First-principles data

We ran LDA on TaZrB4 (space group Immm, No. 71) and found that its cell volume per atom is 9.3 Å^3/atom.
When Sc3Co8Sn (space group P3m1) is calculated with r2SCAN, the cell volume per atom is 13.8 Å^3/atom.
When Y6PtAs2Te3 (space group C2/m) is calculated with r2SCAN+rVV10, the cell volume per atom is 26.8 Å^3/atom.
We ran r2SCAN on Fe3CoAs8 (space group P2/m) and found that its cell volume per atom is 15.3 Å^3/atom.
We ran r2SCAN on LaSrON (space group Pbcm, No. 57) and found that its cell volume per atom is 21.0 Å^3/atom.
We ran MACE-MPA-0 (machine-learned potential) on Ga4Al2N3AsP2 (space group R3) (+1.6% biaxial strain in the (0001) plane) and found that its cell volume per atom is 16.1 Å^3/atom.
When K2Na2OSe (space group P4mm) (+0.8% biaxial strain in the (100) plane) is calculated with r2SCAN, the cell volume per atom is 22.7 Å^3/atom.
When Zr2TeSe6 (space group C2/m, No. 12) is calculated with PBEsol, the cell volume per atom is 25.6 Å^3/atom.
We ran PET-OMat-S (machine-learned potential) on TiCuBaH6 (space group F-43m, No. 216) (-0.5% uniaxial deformation along [111]) and found that its cell volume per atom is 12.7 Å^3/atom.
When AlNb2C (space group R-3m, No. 166) ((0001)-plane biaxial strain: +3%) is calculated with PET-MAD-S 1.6 (machine-learned potential), the cell volume per atom is 15.1 Å^3/atom.
When Mg2HgS2Te (space group I-4m2) is calculated with PBEsol (remark: doubtful), the cell volume per atom is 26.7 Å^3/atom.
When MoNb (space group C2/m, No. 12) is calculated with PBEsol, the cell volume per atom is 16.3 Å^3/atom.